Computed values

[r2SCAN] NaRh2NbO6 (C2/m): electronic part of the relative permittivity (εel) = 5.44, lowest optical phonon frequency at Γ = -117 cm⁻¹, max. Gamma-point phonon frequency (incl. LO/TO splitting) = 626 cm⁻¹, max. principal BEC of Nb = 9.43 e, maximum principal refractive index n_max = 2.64
[PET-MAD-S 1.6 (machine-learned potential)] lanthanum oxyselenide (P-3m1, #164), +2.25% strain along [0001], no Poisson relaxation: energy relative to the unstrained structure = 4.189 meV/atom, tension-positive uniaxial stress = 3.000 GPa
[PBE] B4Co2Cr (Immm, #71): rigidity modulus = 176 GPa, elastic modulus = 442 GPa
[r2SCAN] C2N3Ti5 (R-3m, #166): net spin moment = 0.00 μB/atom